| crystal | space group | functional | result |
|---|---|---|---|
| orthorhombic LaAg₂Sb₂ | No. 63 | r2SCAN+rVV10 | interband ε2 (0.5 eV) 40; interband ε2 (0.75 eV) 23; interband ε2 (1 eV) 20; interband ε2 (1.25 eV) 17; interband ε2 (1.5 eV) 16; interband ε2 (2 eV) 17 |
| rhombohedral Zr₆CON₂ | No. 146 | r²SCAN | interband ε2 (0.5 eV) 64; interband ε2 (0.75 eV) 39; interband ε2 (1 eV) 30; interband ε2 (1.25 eV) 23; interband ε2 (1.5 eV) 17; interband ε2 (2 eV) 13 |
| tetragonal ScW | No. 129 | r²SCAN | interband ε2 (0.5 eV) 60; interband ε2 (0.75 eV) 37; interband ε2 (1 eV) 48; interband ε2 (1.25 eV) 41; interband ε2 (1.5 eV) 27; interband ε2 (2 eV) 19 |
| rhombohedral LaScS₂ | No. 160 | r²SCAN | interband ε2 (0.5 eV) 23; interband ε2 (0.75 eV) 67; interband ε2 (1 eV) 44; interband ε2 (1.25 eV) 22; interband ε2 (1.5 eV) 9.2; interband ε2 (2 eV) 3.7 |
| cubic NbCoRuAl | No. 216 | r²SCAN | interband ε2 (0.5 eV) 32; interband ε2 (0.75 eV) 25; interband ε2 (1 eV) 15; interband ε2 (1.25 eV) 15; interband ε2 (1.5 eV) 21; interband ε2 (2 eV) 15 |
| trigonal La₃Rh₉B₂As | No. 164 | r²SCAN | interband ε2 (3 eV) 16; interband ε2 (5 eV) 11 |
| MgV2Rh9 | P4/mmm | r²SCAN | interband ε2 (3 eV) 19; interband ε2 (5 eV) 5.7 |
| Nb2Pd3 | I4/mmm | r²SCAN | interband ε2 (3 eV) 15; interband ε2 (5 eV) 9.9 |
| ScZn3 | Cmcm | r²SCAN | interband ε2 (0.5 eV) 37; interband ε2 (0.75 eV) 39; interband ε2 (1 eV) 35; interband ε2 (1.25 eV) 36; interband ε2 (1.5 eV) 28; interband ε2 (2 eV) 21 |
| tetragonal SnBi | No. 129 | r2SCAN+rVV10 | interband ε2 (0.5 eV) 30; interband ε2 (0.75 eV) 27; interband ε2 (1 eV) 26; interband ε2 (1.25 eV) 29; interband ε2 (1.5 eV) 37; interband ε2 (2 eV) 29 |
| tetragonal Pt₉Ga₂Sn | No. 123 | r²SCAN | interband ε2 (0.5 eV) 17; interband ε2 (0.75 eV) 18; interband ε2 (1 eV) 27; interband ε2 (1.25 eV) 30; interband ε2 (1.5 eV) 32; interband ε2 (2 eV) 48 |
| Th3Ni3Sn4 | I-43d | r²SCAN | interband ε2 (3 eV) 16; interband ε2 (5 eV) 9.6 |
| orthorhombic Sc₇Ga₃N₂ | No. 65 | r²SCAN | interband ε2 (0.5 eV) 27; interband ε2 (0.75 eV) 15; interband ε2 (1 eV) 13; interband ε2 (1.25 eV) 17; interband ε2 (1.5 eV) 20; interband ε2 (2 eV) 22 |
| La2Ge3Si | Pmm2 | r²SCAN | interband ε2 (0.5 eV) 74; interband ε2 (0.75 eV) 41; interband ε2 (1 eV) 30; interband ε2 (1.25 eV) 28; interband ε2 (1.5 eV) 23; interband ε2 (2 eV) 15 |
| tetragonal Sc₅NS₄ | No. 139 | r²SCAN | interband ε2 (0.5 eV) 31; interband ε2 (0.75 eV) 11; interband ε2 (1 eV) 3.7; interband ε2 (1.25 eV) 5.7; interband ε2 (1.5 eV) 6.4; interband ε2 (2 eV) 4.9 |
| monoclinic Te₃Se | No. 12 | r2SCAN+rVV10 | interband ε2 (0.5 eV) 105; interband ε2 (0.75 eV) 30; interband ε2 (1 eV) 14; interband ε2 (1.25 eV) 23; interband ε2 (1.5 eV) 37; interband ε2 (2 eV) 9.6 |
| tetragonal BaAu₂Ge | No. 119 | r²SCAN | interband ε2 (0.5 eV) 6.0; interband ε2 (0.75 eV) 6.0; interband ε2 (1 eV) 6.5; interband ε2 (1.25 eV) 7.7; interband ε2 (1.5 eV) 9.0; interband ε2 (2 eV) 18 |
| monoclinic CaAu₃Ga₃ | No. 11 | r²SCAN | interband ε2 (0.5 eV) 136; interband ε2 (0.75 eV) 87; interband ε2 (1 eV) 62; interband ε2 (1.25 eV) 44; interband ε2 (1.5 eV) 30; interband ε2 (2 eV) 16 |
| Cu2PtSi | Immm | r²SCAN | interband ε2 (0.5 eV) 39; interband ε2 (0.75 eV) 21; interband ε2 (1 eV) 14; interband ε2 (1.25 eV) 14; interband ε2 (1.5 eV) 16; interband ε2 (2 eV) 18 |
| hexagonal Sr₂Pd₃In₆ | No. 189 | r²SCAN | interband ε2 (0.5 eV) 34; interband ε2 (0.75 eV) 34; interband ε2 (1 eV) 56; interband ε2 (1.25 eV) 44; interband ε2 (1.5 eV) 21; interband ε2 (2 eV) 13 |
| tetragonal La₂Pd₄ZnGe₃ | No. 115 | r²SCAN | interband ε2 (3 eV) 8.1; interband ε2 (5 eV) 6.8 |
| LaYPd2 | Amm2 | r²SCAN | interband ε2 (0.5 eV) 58; interband ε2 (0.75 eV) 43; interband ε2 (1 eV) 22; interband ε2 (1.25 eV) 13; interband ε2 (1.5 eV) 14; interband ε2 (2 eV) 16 |
| MgZnAl4 | Pmmm | r²SCAN | interband ε2 (0.5 eV) 137; interband ε2 (0.75 eV) 77; interband ε2 (1 eV) 52; interband ε2 (1.25 eV) 38; interband ε2 (1.5 eV) 35; interband ε2 (2 eV) 28 |
| tetragonal Zr₃Cu₄Sn₄ | No. 121 | r²SCAN | interband ε2 (0.5 eV) 0.62; interband ε2 (0.75 eV) 9.5; interband ε2 (1 eV) 20; interband ε2 (1.25 eV) 31; interband ε2 (1.5 eV) 32; interband ε2 (2 eV) 20 |
| tetragonal YRhGe₃ | No. 107 | r²SCAN | interband ε2 (3 eV) 19; interband ε2 (5 eV) 9.6 |
| spinel CuRh₂S₄ | No. 227 | r²SCAN | interband ε2 (3 eV) 15; interband ε2 (5 eV) 4.5 |
| tetragonal V₃W₂Ru | No. 123 | r²SCAN | interband ε2 (0.5 eV) 50; interband ε2 (0.75 eV) 46; interband ε2 (1 eV) 46; interband ε2 (1.25 eV) 38; interband ε2 (1.5 eV) 33; interband ε2 (2 eV) 33 |
| orthorhombic Ca₆RhPd₅ | No. 65 | r²SCAN | interband ε2 (3 eV) 4.9; interband ε2 (5 eV) 3.2 |
| monoclinic PdPtZn | No. 6 | r²SCAN | interband ε2 (0.5 eV) 76; interband ε2 (0.75 eV) 50; interband ε2 (1 eV) 33; interband ε2 (1.25 eV) 28; interband ε2 (1.5 eV) 25; interband ε2 (2 eV) 18 |
| tetragonal CaCu₆Ge₂ | No. 123 | r²SCAN | interband ε2 (3 eV) 7.8; interband ε2 (5 eV) 6.4 |
| orthorhombic MgNiAl₄ | No. 63 | r²SCAN | interband ε2 (0.5 eV) 88; interband ε2 (0.75 eV) 73; interband ε2 (1 eV) 52; interband ε2 (1.25 eV) 38; interband ε2 (1.5 eV) 37; interband ε2 (2 eV) 30 |
| V3S | P42/nbc | r²SCAN | interband ε2 (0.5 eV) 110; interband ε2 (0.75 eV) 76; interband ε2 (1 eV) 53; interband ε2 (1.25 eV) 42; interband ε2 (1.5 eV) 36; interband ε2 (2 eV) 30 |